Simulation summary

tetragonal lithium barium lead fluoride Li₂BaPbF₆ (space group I4mm) / PBEsol / cell volume V (20 atoms): 246.2 Å³
cubic Lu-Li compound LuLi (space group Pm-3m) / PBE+D3(BJ) / cell volume V: 45.38 Å³ / number of atoms in the cell: 2 / volume per atom: 22.69 Å³
tetragonal Ta-Mo-Co compound TaMoCo₆ (space group P4/mmm) / r²SCAN / cell volume V (8 atoms): 91.57 Å³
Sn2Hg4Se5Te (space group P3m1) / r²SCAN / cell volume V: 378.7 Å³ / number of atoms in the cell: 12
orthorhombic niobium tungsten rhenium selenide Nb₂WReSe₈ (space group Pmm2) / rVV10 / cell volume V (Z = 1): 262.4 Å³
monoclinic Na₂In₂GeS₆ (space group Cc) / HSE06 / cell volume V (44 atoms): 1141 Å³
Ti2CuPb (space group P4/mmm) / AM05 / cell volume V (Z = 1): 66.62 Å³ / volume per atom: 16.65 Å³
chalcopyrite CuGaSe₂ / SevenNet-l3i5 (machine-learned potential) / cell volume V (Z = 4): 361.5 Å³ / volume per atom: 22.59 Å³
trigonal nickel platinum antimonide NiPtSb₂ (space group P-3m1) / LDA / cell volume V: 73.45 Å³ / number of atoms in the cell: 4 / volume per atom: 18.36 Å³
monoclinic Cd₂MgHg₂ZnS₆ (space group Cm) / WC / cell volume V: 577.9 Å³ / number of formula units Z: 2 / volume per atom: 24.08 Å³
rhombohedral aluminum titanium nitride AlTi₂N₃ (space group R3m) / r²SCAN / cell volume V (hexagonal axes, Z = 12): 707.0 Å³
BaYCuO3 (space group Pnma) / r2SCAN+rVV10 / cell volume V: 392.9 Å³ / number of formula units Z: 4
rhombohedral yttrium scandium selenide YScSe₂ (space group R3m) / PBEsol / cell volume V (hexagonal axes): 257.5 Å³ / number of atoms in the cell: 12 / volume per atom: 21.46 Å³
tetragonal sodium manganese chromium fluoride NaMnCrF₆ (space group P-42₁m) / r2SCAN+U / cell volume V (18 atoms): 227.0 Å³
B2 TiNi / PW91 / cell volume V (Z = 1): 27.20 Å³
alpha-cristobalite SiO₂ / MACE-MPA-0 (machine-learned potential) / cell volume V (Z = 4): 186.1 Å³ / volume per atom: 15.51 Å³
cubic Sc₂GeTe₄ (space group Fd-3m) / r2SCAN+rVV10 / cell volume V (Z = 8): 1787 Å³
IrCu3 (space group R-3m) / r²SCAN / cell volume V (hexagonal axes): 298.6 Å³ / number of formula units Z: 6
NpPd5Al2 (space group I4/mmm) / SevenNet-0 (machine-learned potential) (remark: not the ground state) / cell volume V (Z = 2): 260.9 Å³
orthorhombic Sr-Al-Ga compound SrAl₄Ga₂ (space group Pmm2) / PBEsol / cell volume V (Z = 1): 147.6 Å³
cubic Cd-Sn-Bi compound CdSnBi₂ (space group Fm-3m) / r2SCAN+rVV10 / cell volume V: 447.4 Å³ / number of atoms in the cell: 16
hexagonal sodium carbide NaC₆ (space group P6/mmm) / r²SCAN / cell volume V (7 atoms): 72.66 Å³
monoclinic MgAlSbTe (space group Cm) / r²SCAN / cell volume V (8 atoms): 251.5 Å³
rhombohedral cesium yttrium selenide CsYSe₂ (space group R-3m) / vdW-DF-C09 / cell volume V (hexagonal axes): 374.1 Å³ / number of formula units Z: 3 / volume per atom: 31.18 Å³
rhombohedral Sn₂Ge₅Se₇ (space group R-3m) / PBEsol / cell volume V (hexagonal axes): 956.0 Å³ / number of atoms in the cell: 42
Co3IrSi4 (space group R3) / GFN1-xTB (tight binding) / cell volume V (hexagonal axes): 296.7 Å³ / number of formula units Z: 3
tetragonal Ni-Be compound Ni₃Be (space group I4/mmm) / r²SCAN / cell volume V (8 atoms): 78.64 Å³
monoclinic Mg₂Cd₂Hg₂TeS₅ (space group C2) / HSE06 / cell volume V: 628.7 Å³ / number of atoms in the cell: 24
cubic Mo-Fe-Ni compound MoFe₄Ni (space group F-43m) / r²SCAN / cell volume V (24 atoms): 289.7 Å³ / volume per atom: 12.07 Å³
tetragonal Sc-Ti-In compound Sc₄TiIn₅ (space group P4/mmm) / PBEsol / cell volume V (10 atoms): 208.6 Å³
Ba2GdTaO6 (space group C2/m) / r²SCAN / cell volume V (Z = 2): 307.6 Å³ / volume per atom: 15.38 Å³
C54-TiSi₂ / r2SCAN+D3 / cell volume V: 328.3 Å³ / number of atoms in the cell: 24